Calculated properties

Crystal; Space group; Functional; Thermodynamic critical field at 0 K [mT]
rhombohedral Ca₂HfTaN₄; R3̄m; derived from r2SCAN and from Eliashberg theory (on PBEsol's linear response); 73
tetragonal yttrium palladium borocarbide; I4/mmm; derived from r2SCAN and from Eliashberg theory (on PBEsol's linear response); 333